First-principles data

[r2SCAN+D4] triclinic C8H7BrO2 (No. 2): cell volume = 379.2 Å³, number of atoms in the cell = 36, volume per atom = 10.53 Å³
[DFT-PBEsol] ideal β-cristobalite germanium dioxide: cell volume (Z = 8) = 500.1 Å³
[DFT-HSE06] Na2MnSn3O8 (R3m): cell volume (hexagonal axes) = 595.6 Å³, number of atoms in the cell = 42
[DFT-PBE] rhombohedral Hf4TaC5 (No. 166): cell volume (hexagonal axes) = 367.4 Å³, number of formula units Z = 3
[DFT-PBEsol] orthorhombic Si4C3Ge (No. 38): cell volume (Z = 2) = 201.1 Å³
[HISS] HfTiRuZn (I4/mmm): cell volume = 256.8 Å³, number of atoms in the cell = 16
[SevenNet-l3i5 (machine-learned potential)] rhombohedral Co2Pd2Ni3 (No. 160): cell volume (hexagonal axes) = 259.6 Å³, number of formula units Z = 3, volume per atom = 12.36 Å³
[DFT-r2SCAN] chalcopyrite CuAlSe2 (I-42d): cell volume = 345.8 Å³, number of formula units Z = 4